PBEsol gives tetragonal AlO4P in P-421m, #113 a conventional cell volume (Z = 2) of 96.84 Å³ and a volume per atom of 8.070 Å³.
r²SCAN+rVV10 predicts that monoclinic KNaPo5 in Cm, #8 has a conventional cell volume (14 atoms) of 534.8 Å³.
PBEsol predicts that monoclinic BaLiTe3Y in P21/m, #11 has a volume of the conventional unit cell of 389.9 Å³, a number of formula units Z of 2 and a volume per atom of 32.49 Å³.
PET-OMAD-S (machine-learned potential) predicts that orthorhombic Cd2HgS2Se2Zn in Aem2, #39 has a cell volume V (32 atoms) of 799.3 Å³ and a volume per atom of 24.98 Å³.
LDA predicts that triclinic C7H5N3O6 in P-1, #2 has a conventional cell volume of 396.4 Å³ and a number of atoms in the cell of 42.
r²SCAN gives orthorhombic Ba2NO3U in Immm, #71 a unit-cell volume of 259.1 Å³ and a number of formula units Z of 2.
MACE-MPA-0 (machine-learned potential) predicts that orthorhombic BTi in Pnma, #62 has a unit cell volume of 83.81 Å³ and a number of formula units Z of 4.
PBEsol predicts that InH2Cl in P6/mmm has a unit-cell volume (4 atoms) of 60.33 Å³.
PET-OMAD-S (machine-learned potential) gives cubic AlIr4Sc3 in Im-3m, #229 a volume of the conventional unit cell of 247.0 Å³ and a number of atoms in the cell of 16.
PBEsol predicts that cubic FeLaO3 in Pm-3m, #221 has a volume of the unit cell (5 atoms) of 55.16 Å³.
PET-OMat-S (machine-learned potential) predicts that orthorhombic As4Bi5Te in Immm, #71 has a unit cell volume (Z = 2) of 574.5 Å³.
SCAN+rVV10 predicts that ZrZn2 in P-62m has a cell volume of 148.3 Å³, a number of atoms in the cell of 9 and a volume per atom of 16.48 Å³.